DFT results

WGePt (space group Amm2) / r²SCAN / volume of the unit cell: 376.3 Å³ / number of formula units Z: 8
Sn₂Sb₄Te₅ (space group R3̄m) / GGA-PBE / volume of the unit cell (hexagonal axes, Z = 3): 1087 Å³
1T-titanium(IV) sulfide (space group P3̄m1) / LDA / volume of the unit cell (Z = 1): 51.71 Å³
Cd4SiSe6 (space group Cc) / HSE / volume of the unit cell: 1187 Å³ / number of formula units Z: 4 / volume per atom: 26.97 Å³
Tl₂CuSbS₄ (space group I4̄2m) / LDA / volume of the unit cell (Z = 2): 412.8 Å³
Rb₂PuO₅ (space group P4/mmm) / r²SCAN / volume of the unit cell (8 atoms): 168.1 Å³ / volume per atom: 21.01 Å³
α-quartz SiO2 (space group P3221) / non-SCC DFTB (tight binding) / volume of the unit cell (Z = 3): 110.6 Å³ / volume per atom: 12.29 Å³
NaCl-type thallous bromide / GGA-PBEsol / volume of the unit cell: 282.2 Å³ / number of formula units Z: 4
sodium octaborate (space group P2₁/c) / PBE0 / volume of the unit cell (92 atoms): 1001 Å³
Ni3Zn22 (space group C2/m) / r²SCAN / volume of the unit cell (50 atoms): 680.0 Å³ / volume per atom: 13.60 Å³
BaCa₂NP (space group P4/mmm) / PBEsol+D3(BJ) / volume of the unit cell: 115.0 Å³ / number of formula units Z: 1
RbPt₂Se₃ (space group R3̄m) / r2SCAN+rVV10 / volume of the unit cell (hexagonal axes, 36 atoms): 944.3 Å³
Li₃LaAs₂ (space group P3̄m1) / r²SCAN / volume of the unit cell (Z = 1): 115.6 Å³ / volume per atom: 19.27 Å³
niobium monophosphide (space group P6₃/mmc) / GGA-PBE / volume of the unit cell: 64.93 Å³ / number of formula units Z: 2 / volume per atom: 16.23 Å³
Ni₂CuGa (space group P4/mmm) / GGA-PBEsol / volume of the unit cell: 44.92 Å³ / number of formula units Z: 1
Ti₃Os (space group Fm3̄m) / r²SCAN / volume of the unit cell (Z = 4): 251.5 Å³
MoNi3 (space group P4/mmm) / MACE-MPA-0 (machine-learned potential) / volume of the unit cell: 48.24 Å³ / number of atoms in the cell: 4
CSi₃O₈ (space group Cmmm) / MACE-MPA-0 (machine-learned potential) / volume of the unit cell (Z = 2): 186.5 Å³
Cu2C3S3 (space group P-1) / r²SCAN / volume of the unit cell (16 atoms): 235.7 Å³
TlCr₂F₇ (space group Imma) / r2SCAN+U / volume of the unit cell: 584.8 Å³ / number of formula units Z: 4
CsCeHgTe₃ (space group Cmcm) / r2SCAN+rVV10 / volume of the unit cell: 920.9 Å³ / number of formula units Z: 4 / volume per atom: 38.37 Å³
Ru₂NS (space group Pmm2) / LDA / volume of the unit cell (Z = 1): 47.05 Å³ / volume per atom: 11.76 Å³
V₃W₂ (space group C2/m) / HSE / volume of the unit cell: 282.7 Å³ / number of atoms in the cell: 20 / volume per atom: 14.14 Å³
FeTiTaO6 (space group P42nm) / GGA-PBE / volume of the unit cell (18 atoms): 200.5 Å³
rock-salt niobium(IV) carbide (space group Fm3̄m) / GGA-PBE / volume of the unit cell: 90.09 Å³ / number of atoms in the cell: 8 / volume per atom: 11.26 Å³
Co₅Ni (space group Pm) / MACE-MPA-0 (machine-learned potential) / volume of the unit cell (6 atoms): 65.37 Å³
PdSeS (space group Pca2₁) / GGA-PBEsol / volume of the unit cell (12 atoms): 238.8 Å³
BaYCu₂Sn₂ (space group P3̄m1) / GGA-PBEsol / volume of the unit cell: 147.5 Å³ / number of atoms in the cell: 6 / volume per atom: 24.58 Å³
Pd2PtGa2 (space group C2) / HSE / volume of the unit cell: 310.9 Å³ / number of atoms in the cell: 20
Sr₂AlTe₄ (space group P2₁/m) / PET-OMAD-S (machine-learned potential) / volume of the unit cell: 453.2 Å³ / number of atoms in the cell: 14
scheelite-type BaMoO4 (space group I41/a) / r²SCAN / volume of the unit cell: 402.5 Å³ / number of atoms in the cell: 24 / volume per atom: 16.77 Å³
TaNiCuSi₂ (space group I4̄m2) / SG4 / volume of the unit cell (Z = 2): 128.7 Å³